ScAl (Cmcm) by DFT-r2SCAN (remark: the magnetic order is undecided) => total magnetic moment 0.43 μB/formula unit
Na2Ir(OH)6 (P-1, No. 2) by r²SCAN+rVV10 => total magnetic moment 0.00 μB per formula unit